Simulation summary

crystal; space group; case; functional; result
TiTa2SnC4; R3m; -; PET-OMAD-S (machine-learned potential); formation energy per atom -0.19 eV atom⁻¹
Ti4GaGe; P-6m2; -; PBEsol; cell volume per atom 15.4 Å^3/atom
MgTi2O2(PO4)2; P2_1/c; V_Ti defect; r2SCAN with HSE06 band edges; "no-phonon line energy for electron trapping by the defect in charge state -1 2.54 eV; relaxation energy for electron capture in charge state -1 2.50 eV"
PdIn6Ga2O8; Fm-3m; -; r²SCAN; "dimensionless Fröhlich coupling strength for electrons 0.550; binding energy of the electron polaron 32 meV; effective mass of the electron polaron 0.20 m₀; Frohlich coupling strength for holes 3.25; binding energy of the hole polaron 198 meV; ⟨ħω_LO⟩ 58 meV"
HfTaB3; Cmcm; -; r²SCAN; formation energy per atom -0.98 eV atom⁻¹
NbRhZn; P-62m; -; r²SCAN; "intraband plasma frequency 3.77 eV; Fermi velocity v_F (rms) 3.14 ×10⁵ m/s; bulk resistivity × electron mean free path 11.9 ×10⁻¹⁶ Ω m²; smallest intraband plasma frequency 3.09 eV; maximum plasma frequency 4.85 eV; ρ_0λ along the best axis 7.30 ×10⁻¹⁶ Ω m²"
U2IrZn3 (10-11); P6_3/mmc; -; r²SCAN; surface energy 1.59 J/m2
Mn4FeC2; C2; -; r²SCAN; compression modulus 130 GPa
KAl(BH4)4; Fddd; -; HSE06; "ε_inf 2.33; refractive index 1.52; birefringence Δn 0.069; sub-bandgap reflectance 0.043; electronic polarizability volume 15.8 Å³ per formula unit"
Ca2H3I; P-3m1; -; the RPA on formation and cohesion (on r2SCAN's orbitals); "E_coh (RPA) 2.80 eV atom⁻¹; compound formation energy from RPA total energies -0.92 eV atom⁻¹"
ZnGa8Al2; P4/mmm; -; r²SCAN; "C_abs/V of a small sphere in water (400–700 nm) 2.0 μm²/μm³; C_abs/V of a small sphere in water (700–1350 nm) 0.55 μm²/μm³"
In4C; P-3m1; -; r²SCAN; "calculated density 6.27 g/cm^3; crystal binding energy relative to isolated atoms 3.40 eV atom⁻¹; density of states at the Fermi level 0.37 per eV per atom"
HfAlNbN3; P3m1; -; HSE12s; D(E) averaged from about 0.4 eV below to about 0.4 eV above E_F 0.153 states/eV per atom
Ba2FeNbO6; Fm-3m; -; r2SCAN+U; "F_vib(50 K) 55 meV/atom; F_vib(100 K) 53 meV/atom; F_vib(200 K) 43 meV/atom; F_vib(298 K) 23 meV/atom; F_vib(600 K) -75 meV/atom; F_vib(1000 K) -261 meV/atom"
GaAlNBi; Pmn2_1; keeping the GaAlNSb lattice; r2SCAN+D3(BJ); calculated electronic band gap 0.00 eV
YAu2Al3; C2/m; -; r²SCAN; "modulus of elasticity in shear 47.9 GPa; modulus of elasticity 126 GPa; Poisson's ratio (μ) 0.31; calculated density 8.26 g/cm^3; B 112 GPa; Ranganathan–Ostoja-Starzewski anisotropy index 0.21"